First-principles data

amorphous Ge36P11Se53 was studied in r²SCAN+rVV10 (remark: a learned potential made the glass; this method failed its lab check; its conductivities tend to be low), where its Allen-Feldman thermal conductivity (600 K) equals 0.173 W/(m K).

a-Te$_{0.81}$In$_{0.19}$ was studied in r²SCAN+rVV10 (remark: a learned potential made the glass; this method failed its lab check; its conductivities tend to be low), where its Allen-Feldman thermal conductivity (100 K) equals 0.127 W/(m K), its Allen-Feldman thermal conductivity (150 K) equals 0.132 W/(m K), its Allen-Feldman thermal conductivity (200 K) equals 0.133 W/(m K), its Allen-Feldman thermal conductivity (250 K) equals 0.134 W/(m K), its Allen-Feldman thermal conductivity (400 K) equals 0.135 W/(m K) and its Allen-Feldman thermal conductivity (500 K) equals 0.135 W/(m K).

Within r²SCAN+rVV10, amorphous As20Ge14Se66 (remark: a learned potential made the glass; this method failed its lab check; its conductivities tend to be low) is found to have a Allen-Feldman thermal conductivity (600 K) of 0.142 W/(m K).

Within r²SCAN+rVV10, amorphous aluminum magnesium oxynitride (Mg/(Al+Mg) = 0.25, N/(N+O) = 0.1) (remark: a learned potential made the glass; this method failed its lab check; its conductivities tend to be low) is found to have a Allen-Feldman thermal conductivity (600 K) of 1.87 W/(m K).